DFT results

nickel orthosilicate in Fd-3m, temperature: 300
functional: Boltzmann equation in PET-OMat, on a structure that the potential relaxed and DFT didn't
average phonon thermal conductivity at 300 K from Boltzmann transport with an ML potential: 25.10 W/mK
κph at 300 K along the most thermally conductive direction, from the BTE using a machine learning potential (MLP): 25.10 W/mK
κL along the lowest-κ direction at 300 K (MLIP, BTE): 25.10 W/mK
ratio of κL along the most conductive direction to that along the least conductive at 300 K (Boltzmann transport, ML interatomic potential): 1.00
orientation-averaged phonon thermal conductivity at 300 K excluding phonon-isotope scattering (BTE with MLIP force constants): 25.72 W/mK
mean relative phonon linewidth at 300 K (BTE, machine-learning potential): 1.06 %

OsSe2 in Pa-3, temperature: 300
functional: Boltzmann equation in PET-MAD, on a structure that the potential relaxed and DFT didn't
average phonon thermal conductivity at 300 K from Boltzmann transport with an ML potential: 20.72 W/mK
κph at 300 K along the most thermally conductive direction, from the BTE using a machine learning potential (MLP): 20.72 W/mK
κL along the lowest-κ direction at 300 K (MLIP, BTE): 20.72 W/mK
ratio of κL along the most conductive direction to that along the least conductive at 300 K (Boltzmann transport, ML interatomic potential): 1.00
orientation-averaged phonon thermal conductivity at 300 K excluding phonon-isotope scattering (BTE with MLIP force constants): 22.23 W/mK
mean relative phonon linewidth at 300 K (BTE, machine-learning potential): 0.30 %